Computed values

boron monosulfide (BS) (space group R3m) / HSE06+D3 / cell volume V (hexagonal axes, 12 atoms): 157.9 Å³ / volume per atom: 13.16 Å³
Zr2TiSi2 (space group P4/mbm) / r²SCAN / volume of the conventional unit cell (Z = 2): 177.7 Å³
Cu10CoNi (space group I4/mmm) / PET-OMat-S (machine-learned potential) / unit cell volume (24 atoms): 279.1 Å³
CsBiMoSe5 (space group P3) / r²SCAN / unit cell volume: 1019 Å³ / number of formula units Z: 3 / volume per atom: 42.45 Å³
B2 cobalt aluminide / CHGNet 0.3.0 (machine-learned potential) / volume of the conventional unit cell: 23.25 Å³ / number of formula units Z: 1
Mg2Cd2SeS3 (space group Pmm2) / LDA / conventional cell volume: 150.5 Å³ / number of atoms in the cell: 8 / volume per atom: 18.82 Å³
LiMn2Pd3 (space group P4/mmm) / r²SCAN / unit-cell volume: 85.08 Å³ / number of atoms in the cell: 6
GaAlN2 (space group P2/m) / AM05 / conventional cell volume: 106.0 Å³ / number of formula units Z: 3
Sc2SbO2 (space group I4/mmm) / GGA-PBEsol / volume of the unit cell: 162.0 Å³ / number of atoms in the cell: 10 / volume per atom: 16.20 Å³
NaGaGeO4 (space group I-4) / r²SCAN / cell volume (Z = 2): 199.2 Å³
Y8Bi3Te4Se (space group R-3m) / r2SCAN+rVV10 / unit-cell volume (hexagonal axes): 1398 Å³ / number of atoms in the cell: 48
Ag2SbS3 (space group Imm2) / r²SCAN / unit-cell volume: 285.7 Å³ / number of atoms in the cell: 12
PtPN (space group P213) / MACE-MPA-0 (machine-learned potential) / unit cell volume: 154.1 Å³ / number of formula units Z: 4
Mg4HgZnTe6 (space group P3m1) / HSE06 (remark: doubtful: two programs disagree under PBEsol) / unit cell volume (Z = 1): 399.1 Å³
Bi2MgO6 (space group P42/mnm) / r2SCAN+rVV10 / unit cell volume: 226.8 Å³ / number of atoms in the cell: 18 / volume per atom: 12.60 Å³
InGa5BAs7 (space group R3m) / LDA / unit cell volume (hexagonal axes, Z = 3): 910.5 Å³